| formula | system | method | remark | result |
|---|---|---|---|---|
| amorphous Hf$_{2}$Si$_{2}$N$_{2}$O$_{5}$ | C$_{N}$ defect, site-to-site average | hybrid DFT (HSE06) | this method missed its lab check in oxides; a learned potential made the glass | vertical level above valence band (charge 0 to -1) 2.89 eV; vertical level below conduction band (charge 0 to -1) 1.50 eV; vertical level above valence band (charge -1 to 0) 0.66 eV; vertical level below conduction band (charge -1 to 0) 3.72 eV |
| amorphous InGaZnO$_{4}$ | Ru$_{In}$ defect, site-to-site average | hybrid DFT (HSE06) | this method missed its lab check; a learned potential made the glass; only 3 of 6 sites gave a value; often inside a band | vertical level above valence band (charge +1 to 0) 3.15 eV; vertical level below conduction band (charge +1 to 0) -0.39 eV |
| amorphous Al3O3N | electrons trapped by the film itself, mean over sites | hybrid DFT (HSE06) | this method missed its lab check in oxides; a learned potential made the glass | vertical level above valence band (charge -1 to 0) 2.93 eV; vertical level below conduction band (charge -1 to 0) 1.64 eV; vertical level above valence band (charge -2 to -1) 2.43 eV; vertical level below conduction band (charge -2 to -1) 2.14 eV |
| amorphous Al$_{2}$HfO$_{5}$ | N$_{i}$ defect, site-to-site average | hybrid DFT (HSE06) | this method missed its lab check; a learned potential made the glass | vertical level above valence band (charge -3 to -2) 1.31 eV; vertical level below conduction band (charge -3 to -2) 4.42 eV |